| Formula | Space group | Method | K_0 [GPa] |
|---|---|---|---|
| Zn₁₅Hf₁₆WO₄₈ | P1 | r²SCAN | 195 |
| Pd₆B | C2/c | r²SCAN | 173 |
| CaYIn₂ | P4/mmm | r²SCAN | 48 |
| Ca3CuAg2 | P4/mmm | PET-MAD-S 1.6 (machine-learned potential) | 43 |
| NaCeSe₂ | R3̄m | r²SCAN+rVV10 | 39 |
| TaV₂Al | Fm3̄m | r²SCAN | 153 |
| La₂PdTe | Cmcm | r²SCAN+rVV10 | 64 |
| CaEu(CN₂)Br₂ | Cm | r²SCAN | 44 |